Computed values

[r2SCAN+rVV10] InBH4 (space group F-43m): unit cell volume (24 atoms) = 297.8 Å³
[HSE06] tetragonal Fe₄Ga₃Ge (space group P4/mmm) (remark: doubtful: it relaxed to a cell whose proportions differ from the given one's by over 8%): unit cell volume = 102.6 Å³, number of formula units Z = 1
[PBEsol] PbMoF6 (space group R-3) (remark: doubtful): unit cell volume (hexagonal axes, 24 atoms) = 455.2 Å³
[MACE-MPA-0 (machine-learned potential)] tetragonal BaCo₂Bi₂O (space group P4/mmm): unit cell volume = 148.3 Å³, number of atoms in the cell = 6, volume per atom = 24.72 Å³
[r²SCAN] cubic Au₂ZnGa₃ (space group Pn-3m): unit cell volume (Z = 2) = 222.5 Å³
[PBEsol] rhombohedral ZrSiS₄ (space group R-3m): unit cell volume (hexagonal axes, 18 atoms) = 309.7 Å³
[r²SCAN] monoclinic Ca₃Rh₄Sn₂ (space group C2/m): unit cell volume = 394.2 Å³, number of atoms in the cell = 18, volume per atom = 21.90 Å³
[SevenNet-l3i5 (machine-learned potential)] tetragonal FeNi₂ (space group I4/mmm): unit cell volume = 68.22 Å³, number of formula units Z = 2
[r²SCAN] monoclinic Cu₂Ag₃In₄ (space group C2/m): unit cell volume (18 atoms) = 354.1 Å³
[r²SCAN] monoclinic RaC₂O₄·H₂O (space group C2/m): unit cell volume = 499.2 Å³, number of formula units Z = 4
[vdW-DF2] rhombohedral HgPbF₆ (space group R-3): unit cell volume (hexagonal axes) = 406.1 Å³, number of formula units Z = 3, volume per atom = 16.92 Å³
[r2SCAN+rVV10] orthorhombic Sn₂GeO₆ (space group Pbcn): unit cell volume = 390.2 Å³, number of atoms in the cell = 36
[Tersoff (force field)] trigonal Ge₅Si₃ (space group P3m1): unit cell volume = 172.8 Å³, number of formula units Z = 1, volume per atom = 21.60 Å³
[MS2] monoclinic Pb₃Ge₅ (space group Pm): unit cell volume = 223.9 Å³, number of atoms in the cell = 8, volume per atom = 27.99 Å³
[r²SCAN] tetragonal CaAg₂Si₂ (space group I4/mmm): unit cell volume (10 atoms) = 190.6 Å³
[r²SCAN] orthorhombic La₄BiO₄Br (space group Imma): unit cell volume = 907.2 Å³, number of atoms in the cell = 40
[PBEsol] rhombohedral Ta₂NbC₃ (space group R32): unit cell volume (hexagonal axes) = 203.8 Å³, number of formula units Z = 3
[r²SCAN] 2H-copper scandium oxide (space group P6₃/mmc): unit cell volume = 101.7 Å³, number of atoms in the cell = 8
[r²SCAN] cubic Mn₈Ni₃Zn₅ (space group Pm-3m): unit cell volume = 214.9 Å³, number of atoms in the cell = 16
[PET-MAD-S 1.6 (machine-learned potential)] Sr2CdAs2 (space group Cmc21): unit cell volume (20 atoms) = 578.0 Å³
[PBE] cubic K₂AuInCl₆ (space group Fm-3m): unit cell volume (40 atoms) = 1181 Å³
[PBE] orthorhombic silver copper sulfide (AgCuS) (space group Cmcm): unit cell volume (Z = 4) = 231.6 Å³
[r²SCAN] orthorhombic IrGe (space group Pnma): unit cell volume = 125.1 Å³, number of atoms in the cell = 8, volume per atom = 15.64 Å³
[HSEsol] Fr3HCl2 (space group P-3m1): unit cell volume = 241.7 Å³, number of atoms in the cell = 6
[PET-MAD-S 1.6 (machine-learned potential)] tetragonal SrPd₂P₄ (space group I4/mmm): unit cell volume (Z = 2) = 271.9 Å³
[HSE06] SnGe3 (space group R3m): unit cell volume (hexagonal axes, 24 atoms) = 621.5 Å³
[optB88-vdW] orthorhombic platinum ditelluride (PtTe₂) (space group Pnnm): unit cell volume (6 atoms) = 164.6 Å³, volume per atom = 27.43 Å³
[PBEsol] LaAgZnAl2 (space group Imm2): unit cell volume (10 atoms) = 201.8 Å³, volume per atom = 20.18 Å³
[r2SCAN-L] cubic Cs₂KTiF₆ (space group Fm-3m): unit cell volume (Z = 4) = 747.4 Å³
[revTPSS] CsCl-type TiCo: unit cell volume (2 atoms) = 25.80 Å³
[PBEsol] orthorhombic Ta₂AlSn₃ (space group Fmm2): unit cell volume (24 atoms) = 516.1 Å³
[HSE06] rhombohedral Ba₃Zn₃SbAs₂H₃ (space group R3): unit cell volume (hexagonal axes) = 780.1 Å³, number of formula units Z = 3